DFT results

Formula; Symmetry; Functional; Electron mass in the lightest direction [m_e]; Electron mass in the heaviest direction [m_e]; Electron density of states mass [m_e]; Effective density of conduction states at 300 K [per cm³]; Hole mass [m_e]; Hole mass in the lightest direction [m_e]
V7O13; P-1, No. 2; HSE06 hybrid DFT; 1.7; 33; 3.0; 1.3e+20; 2.7; 1.4